| compound | symmetry | system | method | remark | result |
|---|---|---|---|---|---|
| LuNiPb | No. 189 | - | r2SCAN | metallic, and in good metals electrons carry most of the heat | Pugh ratio (K/G) 1.99; longitudinal wave speed c_L 3.64 km/s; sound velocity v_T (shear mode) 1.99 km/s; Debye sound velocity v_D 2.22 km/s; Debye temperature (Θ_D) 245 K; minimum lattice thermal conductivity κ_min 0.58 W/mK |
| Sm2O2Te | No. 139 | - | HSE06 with spin-orbit coupling where it matters, over all directions | without spin-orbit coupling | electron effective mass 2.46 m_0 |
| C14H11LiO4 | P-1 | - | r2SCAN+rVV10 | - | ΔE(VB1–VB2) 0.00 eV |
| Ba2AgTeO6 | No. 87 | (001) slab, terminated by a half-occupied layer of Ba, with O beneath, from the bulk band edges | r2SCAN | - | CBM depth below vacuum 3.14 eV |
| AgAu2Sn4 | No. 166 | - | r2SCAN | metallic, and in good metals electrons carry most of the heat | Pugh ratio (K/G) 4.50; longitudinal wave speed c_L 3.17 km/s; sound velocity v_T (shear mode) 1.31 km/s; Debye sound velocity v_D 1.48 km/s; Debye temperature (Θ_D) 153 K; minimum lattice thermal conductivity κ_min 0.39 W/mK |
| YAgSe2 | No. 164 | - | PBEsol | - | frequency of the lowest Γ-point optical mode (negative values denote imaginary frequencies) 51.81 cm-1 |
| ZrH2(101) (I4/mmm) on a CoSi(110) (P213) substrate | - | - | r2SCAN+rVV10 | - | W_sep 2.18 J/m²; shortest distance across the interface 1.72 Å; contact potential difference Φ(film) − Φ(substrate) -1.31 eV |
| Mg30MnSnO32 | No. 123 | - | r2SCAN+U | - | electron effective mass 0.61 m_0 |
| SrIrGa | No. 129 | - | r2SCAN | - | N_4d(E_F) of Sr in states/(eV·Sr atom) 0.12; N_5d(E_F) of Ir in states/(eV·Ir atom) 0.081; N_4s(E_F) of Ga in states/(eV·Ga atom) 0.008; N_4p(E_F) of Ga in states/(eV·Ga atom) 0.12 |
| LuCrOS2 | No. 12 | - | r2SCAN | - | calculated energy gap 0.88 eV |
| Na2MnGe2Se6 | No. 140 | - | HSE06 | - | calculated minimum direct band gap 2.39 eV |
| 2H-MoS2 | P63/mmc | O on S's site next to a vacancy of S | HSE06 | shallow levels aren't counted | most positive stable net charge 0 e; most negative stable charge state -1 e |
| Ti9Co2Ru18B8 | No. 127 | - | r2SCAN | - | DOS at E_F 0.34 per eV per atom |
| Hf3Ni2Si3 | Cmcm | - | r2SCAN | - | N_5d(E_F) of Hf in states/(eV·Hf atom) 0.58; N_3d(E_F) of Ni in states/(eV·Ni atom) 0.40; N_3p(E_F) of Si in states/(eV·Si atom) 0.15 |
| Na2AgSn | F-43m | - | LDA | - | elastic modulus C44 29.12 GPa; Poisson's ratio (Voigt–Reuss–Hill average) 0.307; polycrystalline longitudinal sound velocity 3.537 km/s; aggregate shear-wave velocity V_S 1.867 km/s; Debye characteristic temperature from elastic data 227.2 K |
| HfCoPtIn | No. 160 | Ge incorporated on the In sublattice, sublattice concentration 1/8 | HSE06 | - | density of electronic states g(E) within roughly 0.4 eV on either side of the Fermi level 0.115 states/eV per atom; total spin magnetic moment of the cell 0.007 μB; largest local spin magnetic moment μ_spin 1.867 μB |
| SrCuGe3 | No. 107 | - | r2SCAN | - | D_calc 6.141 g cm⁻³; ⟨d_NN⟩ 2.638 Å; lattice parameter a 4.461 Å; lattice parameter c 10.03 Å; mean bond length between the Cu site and its 5 nearest neighbours 2.479 Å |
| Ta6CoSn2 | No. 189 | - | r2SCAN | - | absolute local spin moment on Co including SOC 0.39 μB |
| NaCu2NpCl8 | P-1 | - | r2SCAN+rVV10 | - | calculated minimum direct band gap 0.40 eV; calculated E_gap with SO coupling 0.28 eV |
| ZnMn4Fe3N8 | No. 115 | double counting: fixed, bands: r2scan, kelvin: 600, wavelength: 5000 | r2SCAN+DMFT at 600 K with no U on the anions and a fixed double counting, paramagnetic, from the conductivity under 0.5 eV | - | DMFT plasma frequency from the optical conductivity below 0.5 eV 3.78 eV |
| LaYTiO5 | No. 62 | - | r2SCAN | - | D_calc 5.13 g cm⁻³; energy relative to competing phases 9 meV atom⁻¹ |
| TlCuCrS3 | No. 11 | - | r2SCAN | - | NN Cu–S separation 2.26 Å; NN Cr–S separation 2.37 Å; NN Tl–S separation 3.11 Å |
| Fe2PtCu | No. 123 | - | r2SCAN | - | reflectance at a wavelength of 450 nm 54 %; reflectance at a wavelength of 550 nm 62 %; reflectance at a wavelength of 633 nm 64 %; reflectance at a wavelength of 650 nm 64 % |
| Tb/BeTe(110) contact | - | - | r2SCAN | - | interface energy per unit area -1.30 J/m² |
| RuPS | No. 14 | As incorporated on the S sublattice, growth conditions giving the lowest defect formation energy | r2SCAN with HSE06 band edges | - | defect formation enthalpy with the Fermi energy at midgap 0.79 eV |
| Pb2AlNbO6 | No. 225 | - | LDA | doubtful: it includes the strain energy of another functional's geometry | enthalpy of formation -2.48 eV per atom |
| MnCo3Ge2 | No. 164 | - | r2SCAN+DMFT at 600 K with a fixed double counting, paramagnetic | - | gap in the paramagnetic DMFT spectral function 0.0 eV; highest DMFT-calculated instantaneous local moment along the quantization axis 3.57 μB; largest long-lived local moment along one axis in paramagnetic DMFT 3.38 μB |
| Y4Pt2Ga5 | P2/m | - | r2SCAN | - | colour parameter L* 79; a* (CIELAB colour) 1; yellowness (b*) 4; C* value in CIELAB color space 4 |
| double perovskite barium magnesium tungstate | No. 225 | - | HSE06 | - | calculated minimum direct band gap 4.39 eV |
| zinc-blende GaAs | F-43m | Be on Ga's site next to Ga on As's site | r2SCAN | - | association energy (Be(Ga)⁻¹ + Ga(As)⁺¹ → (Be(Ga)-Ga(As))⁰, isolated defects minus complex) 0.46 eV; association energy (Be(Ga)⁻¹ + Ga(As)⁰ → (Be(Ga)-Ga(As))⁻¹, isolated defects minus complex) 0.29 eV; association energy (Be(Ga)⁻¹ + Ga(As)⁻¹ → (Be(Ga)-Ga(As))⁻², isolated defects minus complex) -0.35 eV |
| Ni5SnTe2 | No. 139 | - | r2SCAN+rVV10 | - | density of states at the Fermi level with spin-orbit coupling 0.48 per eV per atom |
| SbTe | I4/mmm | - | PBEsol | - | density of electronic states g(E) within roughly 0.2 eV on either side of the Fermi level 0.420 states/eV per atom; average band velocity magnitude at E_F 11.15 10⁵ m/s |